Simulation summary

Formula  Symmetry  Case  Method  Remark  Result
tetragonal Ba₃Nb₂S₇  I4/mmm, No. 139  -  r2SCAN+rVV10  -  permittivity at 633 nm (ε1) 7.1; permittivity at 633 nm (ε2) 2.7
rhombohedral ordered Ba₀.₈Ca₀.₂Se  R3̄m, No. 166  -  DD-RSH-CAM  -  theoretical band gap 3.0 eV
tetragonal Nb₇Sb  I4/mmm, No. 139  -  r2SCAN  -  formation energy -0.1 eV per atom
monoclinic Li₅YS₄(1 0 0) surface  P2/m, No. 10  -  r2SCAN  -  surface energy 0.5 J/m²
orthorhombic SbAsS₃(0 0 1) surface  Pnma, No. 62  outermost layer S, subsurface AsS  r2SCAN+rVV10  -  outer atoms move out from slab middle (S) 0.00 Å
junction between Ga₀.₅₆₂₅In₀.₄₃₇₅As and Al₀.₃₇₅Ga₀.₆₂₅As₀.₇₅Sb₀.₂₅ (substrate: GaAs(001))  -  -  HSE06 with spin–orbit coupling  -  electron barrier from the first layer into the second 0.692 eV; hole barrier from the first layer into the second -0.0643 eV; theoretical first layer's gap 0.784 eV; theoretical second layer's gap 1.41 eV
cubic hafnium pyrovanadate  Pa3̄, No. 205  -  r2SCAN  -  strongest Raman line 818 cm-1; strongest Raman line percent of area 45; strongest Raman line efficiency 690 ×10⁻⁹ per cm per sr; total Raman efficiency 1600 ×10⁻⁹ per cm per sr; mean electronic permittivity 3.77
1T-hafnium diselenide  -  Sm_Hf, in the growth environment that most promotes this defect  r2SCAN+rVV10 with HSE06 band edges  -  formation energy with Fermi level at valence band top (charge 0) 1.40 eV; formation energy with Fermi level at valence band top (charge -1) 1.42 eV
1L-BiOI/Au (111) interface  -  -  r2SCAN+rVV10 with HSE06 band edges  this method failed a lab check: a barrier's change between two contacts, against spectra  hole barrier 2.29 eV
AuRhO2  R-3m  -  SevenNet-l3i5 (machine-learned potential)  -  bulk modulus 163 GPa
orthorhombic ordered AlP₀.₂₅As₀.₇₅  Pmn2₁, No. 31  V_As (q = 0) (site 3 of 3), 32-atom host supercell  HSE06  doubtful  theoretical widest gap near the Fermi level 0.940 eV; net spin moment of the cell 0.000 μB; largest spin moment on one atom 0.000 μB
orthorhombic Sn₂HfSiO₈  Cmmm, No. 65  -  LDA  -  hole mass (harmonic mean over directions) 1.721 m_e
orthorhombic Nd₄N₂Te₃  Pnma, No. 62  600 K  r2SCAN+rVV10  -  median free path (heat carriers) 5.5 nm; median speed (heat carriers) 1.8 km/s; median lifetime (heat carriers) 3.4 ps
BaAg2Se2  I4/mmm  -  r2SCAN+rVV10 shifted to the HSE06 gap  -  refractive index at 589 nm (across c) 3.16; refractive index at 589 nm (along c) 3.63
rhombohedral ScGaZnO₄  R3m, No. 160  -  PET-MAD-S 1.6 (machine-learned potential)  -  volume 11 Å³ per atom
chalcopyrite GaSb₀.₅As₀.₅  -  -  r2SCAN+rVV10  -  density 5.51 g/cm³; energy above competing phases 17 meV/atom; cohesive energy 3.29 eV/atom